Within r²SCAN with HSE06 band edges, the MgEr/Si(001) contact (remark: this method failed its lab check; 4f levels left out) is found to have an n-type Schottky barrier of 0.05 eV and a p-type Schottky barrier of 1.07 eV.